DFT (PBEsol) predicts that a neutral Fe vacancy in Sr3Fe2GaO9 (P-3m1) (45-atom cell, from the pure elements) has a ΔEf of 6.64 eV.